First-principles data

diphosphorus trisulfide (Pmn2₁)
functional: r2SCAN+D3(BJ)
lowest optical phonon at the zone centre (negative if imaginary): 59.65 cm⁻¹

a-Y₀.₃₉Hf₀.₃₈La₀.₂₃O₀.₇₆N₀.₆₂
functional: r2SCAN+rVV10
remark: a learned potential made the glass; this method failed its lab check; its conductivities tend to be low
Allen-Feldman thermal conductivity (600 K): 0.835 W/(m K)

Pt₄Au₃In(113) (P4/mmm)
functional: r2SCAN
work function: 5.23 eV

BaSrAg2 (Amm2), (011) surface, ending in Ba over Ag and, on the other side, ending in Sr over Ag
functional: r2SCAN
mean surface energy: 0.58 J/m²
mean tensile surface stress averaged over directions: 0.7 N/m

Y6AlS4 (Cmcm)
functional: r2SCAN
calculated band gap: 0.00 eV

cobalt ferrite (Imma)
functional: PBEsol
remark: in the model cell's axes, which needn't be the real crystal's
elastic constant C11: 277 GPa
elastic constant C12: 137 GPa
elastic constant C13: 147 GPa
elastic constant C33: 242 GPa
elastic constant C44: 58.1 GPa
elastic constant C66: 51.2 GPa

Nb₂MoO₆ (P2/c)
functional: r2SCAN+U
mean on site force constant (Nb): 400 N/m
mean on site force constant (Mo): 293 N/m
mean on site force constant (O): 204 N/m

Cs2NaErCl6 (Fm-3m), Cl vacancy, in the growth that favours it most
functional: r2SCAN+rVV10 with HSE06 band edges
formation energy with Fermi level at valence band top (charge +1): -3.87 eV
formation energy with Fermi level at valence band top (charge 0): 1.05 eV
formation energy with Fermi level at valence band top (charge -1): 7.08 eV

Zn(H₂PO₄)₂·2H₂O (P2₁/c)
functional: r2SCAN+rVV10
rms displacement at 298 K (Zn, a): 0.102 Å
rms displacement at 298 K (Zn, b): 0.093 Å
rms displacement at 298 K (Zn, c): 0.098 Å
rms displacement at 298 K (H, a): 0.162 Å
rms displacement at 298 K (H, b): 0.162 Å
rms displacement at 298 K (H, c): 0.153 Å

K₂SnAs₂S₆ (P3̄)
functional: r2SCAN+rVV10
nearest neighbours (As–S): 2.26 Å
nearest neighbours (Sn–S): 2.57 Å
nearest neighbours (K–S): 3.22 Å

Sr3Ir4Si4 (Immm)
functional: r2SCAN
states at the Fermi level per eV per atom of its element (Sr 4d): 0.22
states at the Fermi level per eV per atom of its element (Ir 5d): 0.31
states at the Fermi level per eV per atom of its element (Si 3p): 0.30

CuInPoSe (I2₁2₁2₁)
functional: r2SCAN+rVV10
mean Bader basin volume (Cu): 17.0 Å³
mean Bader basin volume (In): 24.4 Å³
mean Bader basin volume (Po): 40.3 Å³
mean Bader basin volume (Se): 31.6 Å³

Ba2MgPt (R3m)
functional: r2SCAN+rVV10
electrons per atom (filled shells, Ba 5p): 6.0
band centre from the Fermi level (filled shells, Ba 5p): -14.41 eV
electrons per atom (filled shells, Pt 5d): 9.5
band centre from the Fermi level (filled shells, Pt 5d): -3.06 eV

Co2Ni (Pnma)
functional: r2SCAN
magnetic moment: 1.46 μB per atom

HfPdPtAu (I4̄m2)
functional: r2SCAN
plasma energy (a): 4.4 eV
plasma energy (c): 5.5 eV

ZrMnGe (Pnma)
functional: r2SCAN
largest atomic moment: 3.46 μB
magnetisation: 0.00 T
size of the spin polarisation at Fermi level: 0.00 %
lead of parallel spins over the best other order: -47 meV per magnetic atom

Gd₆Co₂Ga (Immm)
functional: r2SCAN
magnetic moment: 0.00 μB per atom

silver tantalate (C2/m), at 1.5 GPa
functional: r2SCAN
hole mass (harmonic mean over directions): 1.360 m_e

BaNi₂In₂ (P4/nmm)
functional: r2SCAN
absorption of a small sphere in water (400 to 700 nm): 26 μm²/μm³
absorption of a small sphere in water (700 to 1350 nm): 5.6 μm²/μm³

C₄H₁₄CdCl₄N₂ (P2₁/c)
functional: r2SCAN + SOC
r2SCAN gap with the coupling: 4.14 eV

Hf₄CdC₃ (P6₃/mmc)
functional: r2SCAN, harmonic
top of the phonon spectrum by r2SCAN: 679 cm⁻¹
lowest phonon among the waves that double the cell (negative if imaginary) by r2SCAN: 17 cm⁻¹
ratio of the lowest phonon gap's upper edge to its lower (1 if there is no gap) by r2SCAN: 2
harmonic heat capacity per volume at 298 K by r2SCAN: 2.217 MJ/(m³·K)

La₈PTe₄S₃ (R3̄m)
functional: r2SCAN+rVV10
field gradient Vzz (P): 0.22 ×10²¹ V/m²
field gradient's asymmetry (P): 0.00
field gradient Vzz (S): 0.25 ×10²¹ V/m²
field gradient's asymmetry (S): 0.62
quadrupole coupling size (S): 0.419 MHz
highest NQR line (S): 0.223 MHz

disodium calcium diphosphate(011) (P1̄), terminated by Ca over 2 O
functional: r2SCAN
outer atoms move out from slab middle (Ca): -0.98 Å

C₁₀H₁₀ClNO (P2₁)
functional: r2SCAN+rVV10
shear modulus: 3.5 GPa
Young's modulus: 9.8 GPa
Poisson ratio: 0.38
density: 1.46 g/cm³
hydrostatic bulk modulus: 13.3 GPa
universal anisotropy index: 11